Calculations on cubic Ba2 Hf1 O6 Zr1 [Fm-3m] with r²SCAN yield an elastic stiffness C11 of 329 GPa, an elastic stiffness C12 of 86.2 GPa and an elastic stiffness C44 of 94.9 GPa.
With r2SCAN+U, we obtain for monoclinic Ag4 F9 Ni2 [C2/c] (remark: elastically unstable) an elastic stiffness C44 of 4.4 GPa, an elastic stiffness C55 of 16.6 GPa, an elastic stiffness C66 of 6.6 GPa, an elastic stiffness C15 of 10.6 GPa, an elastic stiffness C25 of 4.5 GPa and an elastic stiffness C35 of 6.4 GPa.
With r²SCAN, we obtain for triclinic PZT 75/25 (Pb4Zr3TiO12) [P1] an elastic stiffness C11 of 198 GPa, an elastic stiffness C12 of 43.4 GPa, an elastic stiffness C13 of 58.2 GPa, an elastic stiffness C22 of 130 GPa, an elastic stiffness C23 of 39.6 GPa and an elastic stiffness C33 of 200 GPa.
Calculations on cubic Cu3 Mo1 Te4 [P-43m] with r2SCAN+rVV10 yield an elastic stiffness C11 of 49.2 GPa, an elastic stiffness C12 of 21.3 GPa and an elastic stiffness C44 of 22.2 GPa.
With r²SCAN, we obtain for BiSb3O9 [P21/m] an elastic stiffness C46 of 1.8 GPa.
With r2SCAN+rVV10, we obtain for SnGe2S6 [C2/c] an elastic stiffness C44 of 18.6 GPa, an elastic stiffness C55 of 18.9 GPa, an elastic stiffness C66 of 32.5 GPa, an elastic stiffness C15 of 10.9 GPa, an elastic stiffness C25 of 2.9 GPa and an elastic stiffness C35 of -3.4 GPa.
With r2SCAN+rVV10, we obtain for Nb2NiSe6 [C2/m] an elastic stiffness C44 of 20.1 GPa, an elastic stiffness C55 of 13.3 GPa, an elastic stiffness C66 of 9.6 GPa, an elastic stiffness C15 of 3.9 GPa, an elastic stiffness C25 of 2.0 GPa and an elastic stiffness C35 of 11.3 GPa.
Calculations on Zr4Cu3As8 [P-4m2] with r²SCAN yield an elastic stiffness C11 of 204 GPa, an elastic stiffness C12 of 84.5 GPa, an elastic stiffness C13 of 83.5 GPa, an elastic stiffness C33 of 153 GPa, an elastic stiffness C44 of 58.3 GPa and an elastic stiffness C66 of 70.2 GPa.
Calculations on monoclinic Co1 N2 Se2 [C2/m] with r2SCAN+rVV10 (remark: elastically unstable) yield an elastic stiffness C11 of 75.6 GPa, an elastic stiffness C12 of 28.3 GPa, an elastic stiffness C13 of 6.8 GPa, an elastic stiffness C22 of 75.4 GPa, an elastic stiffness C23 of 6.0 GPa and an elastic stiffness C33 of 17.1 GPa.
Calculations on Ca3Ru2Ga9 [Immm] with r²SCAN yield an elastic stiffness C11 of 167 GPa, an elastic stiffness C12 of 60.1 GPa, an elastic stiffness C13 of 48.9 GPa, an elastic stiffness C22 of 121 GPa, an elastic stiffness C23 of 53.7 GPa and an elastic stiffness C33 of 141 GPa.
Calculations on monoclinic Nb2 O6 Ti1 [C2] with r2SCAN+U yield an elastic stiffness C11 of 351 GPa, an elastic stiffness C12 of 141 GPa, an elastic stiffness C13 of 174 GPa, an elastic stiffness C22 of 266 GPa, an elastic stiffness C23 of 167 GPa and an elastic stiffness C33 of 300 GPa.
With r²SCAN, we obtain for tetragonal Al2 Co2 Ir1 Pt1 Ti2 [P-4m2] an elastic stiffness C11 of 350 GPa, an elastic stiffness C12 of 91.4 GPa, an elastic stiffness C13 of 156 GPa, an elastic stiffness C33 of 283 GPa, an elastic stiffness C44 of 132 GPa and an elastic stiffness C66 of 66.3 GPa.